DFT results

formula  symmetry  method  heat capacity C<sub>v</sub> at 50 K [J/(mol K)]  heat capacity C<sub>v</sub> at 100 K [J/(mol K)]  heat capacity C<sub>v</sub> at 200 K [J/(mol K)]  heat capacity C<sub>v</sub> at 298 K [J/(mol K)]  heat capacity C<sub>v</sub> at 600 K [J/(mol K)]  heat capacity C<sub>v</sub> at 1000 K [J/(mol K)]
Ge<sub>2</sub>Zr  Cmcm  DFT (r2SCAN)  17.4  46.8  65.7  70.5  73.8  74.4